compound	symmetry	system	functional	calculated smallest direct gap [eV]
Sr2SnO2S2	No. 12	-	HSE12s	3.717
FrCsTiCl6	No. 216	-	hybrid DFT (HSE06)	3.716
In2C3N6	No. 12	+3% uniaxial strain along [100], other dimensions held	evGW0@PBEsol	3.131
CH3N3O2S	No. 2	+3% uniaxial strain along [001]	rVV10	3.894